ScCm3O6 (space group P21/c) by r2SCAN => cell volume V 285.2 Å³, number of atoms in the cell 20
SrHgPb (space group P63mc) by r2SCAN => cell volume 183.1 Å³, number of atoms in the cell 6, volume per atom 30.52 Å³
tetragonal Mg-Mn-Pd compound MgMn₄Pd₁₅ (space group P4/mmm) by r2SCAN => unit cell volume 298.4 Å³, number of formula units Z 1
trigonal gold copper iodide AuCu₅I₆ (space group P3m1) by MACE-MPA-0 (machine-learned potential) => cell volume V (12 atoms) 349.8 Å³
monoclinic PbScO₂F (space group P2₁/m) by r2SCAN => cell volume V (Z = 2) 155.4 Å³, volume per atom 15.54 Å³
Sc4Zr4Pt7Cu (space group P-43m) by r2SCAN => volume of the conventional unit cell 289.8 Å³, number of atoms in the cell 16
tetragonal CdAlGeAs₃ (space group I4̄) by r2SCAN+rVV10 => cell volume 1157 Å³, number of formula units Z 8
tetragonal LaSi₂Sb (space group P4/mmm) by r2SCAN => unit cell volume 91.34 Å³, number of formula units Z 1